First-principles data

When C1 Na3 Ni1 O7 Si1 [P21/m] is calculated with r2SCAN+U, the field gradient Vzz (Ni) is 2.41 ×10²¹ V/m², the field gradient's asymmetry (Ni) is 0.78, the quadrupole coupling size (Ni) is 9.42 MHz, the highest NQR line (Ni) is 5.16 MHz, the field gradient Vzz (Si) is -2.07 ×10²¹ V/m² and the field gradient's asymmetry (Si) is 0.03.